Calculated properties

We ran DFT-r2SCAN on Pt6Mn5Al (C2/m) (remark: not the ground state) and found that its unit cell volume (24 atoms) is 363.1 Å³ and its volume per atom is 15.13 Å³.